DFT results

Compound, Symmetry, Functional, Volume of the conventional unit cell (hexagonal axes) [Å³], Number of formula units Z
MgZnSe2, "R3m, no. 160", GGA-PBE, 302.9, 3